First-principles data

Ba₂SrCaAg [P4/mmm] by r2SCAN meta-GGA -> Fermi-level DOS projected onto Ba 5d orbitals (per eV per Ba atom) 0.90, Fermi-level DOS projected onto Sr 4d orbitals (per eV per Sr atom) 0.87, Fermi-level DOS projected onto Ca 3d orbitals (per eV per Ca atom) 0.32, Fermi-level DOS projected onto Ag 4d orbitals (per eV per Ag atom) 0.021
KNbS2 [P63/mmc], Cl on S's site by r2SCAN with HSE06 band edges -> (+/0) donor level above the valence band 0.79 eV, (+/0) donor level below the conduction band 0.49 eV